DFT results

Task: estimate the r²SCAN result for Al20Cr2Ho (Fd-3m).
Answer: elastic constant (C11) 164 GPa, elastic constant (C12) 56.9 GPa and elastic constant (C44) 60.2 GPa

Task: estimate the r²SCAN result for GaLiCl3 (Pnma).
Answer: highest phonon frequency 372 cm-1, mean phonon frequency 172 cm-1, Debye temperature of the mean phonon frequency 330 K, widest phonon gap 9 cm-1, zero point energy 32.0 meV/atom and isochoric specific heat at 298 K 0.635 J/(g K)

Q: What does GGA-PBEsol give for Ga4Al4Sb5As3 (P3m1) (-1.5% biaxial strain in the (11-20) plane)?
A: The volume is 26 Å³/atom.

Q: What does r2SCAN+rVV10 with HSE06 band edges give for substitutional nitrogen on the tellurium site in antifluorite K2Te?
A: The emission width at 300 K (hole capture at charge -1) is 0.34 eV.

Task: estimate the r²SCAN result for Cu6CaO8 (Fm-3m).
Answer: states at the Fermi level per eV per atom of its element (Ca 3d) 0.014, states at the Fermi level per eV per atom of its element (Cu 3d) 0.18 and states at the Fermi level per eV per atom of its element (O 2p) 0.15

Q: What does r²SCAN give for a (10-10)-oriented SnCuLa3S7 surface (P6_3) (terminated by S over S and La, from the bulk band edges)?
A: The surface electron affinity is 3.5 eV.

Task: estimate the GGA-PBEsol result for NiSO4·H2O (C2/c).
Answer: isotropic shear modulus 36.1 GPa, isotropic Young's modulus 92.4 GPa, isotropic Poisson's ratio 0.281, elastic constant C11 179 GPa, elastic constant C12 72.1 GPa and elastic constant C13 43.4 GPa

Q: What does HSE give for diopside (MgCaSi2O6)?
A: The calculated band gap is 7.0 eV.

Task: estimate the r²SCAN result for PbCaTl2Br6 (Fm-3m).
Answer: volume 38 Å³/atom

Q: What does r²SCAN give for RhZnCsF6 (Imma)?
A: The distance to the next valence band is 0.00 eV.

Q: What does r2SCAN+rVV10 give for ScCuRaSe3 (Cmcm)?
A: The mean Bader basin volume (Ra) is 29.4 Å³, the mean Bader basin volume (Cu) is 13.8 Å³, the mean Bader basin volume (Sc) is 10.9 Å³ and the mean Bader basin volume (Se) is 31.1 Å³.

Q: What does r2SCAN+U+rVV10 shifted to the HSE06 gap give for UCrTl2Cl8 (P-1)?
A: The calculated onset above band gap is 0.00 eV, the onset of direct absorption at 10 per μm is 2.53 eV, the direct absorption at 589 nm is 0.00 per μm and the efficiency of an ideal solar cell 0.5 μm thick by direct absorption is 6.3 %.